{"formula": "Ta₇V₆", "sg": "R3̄m", "xc": "r²SCAN", "interband ε2 at 3 eV": 21, "interband ε2 at 5 eV": 12}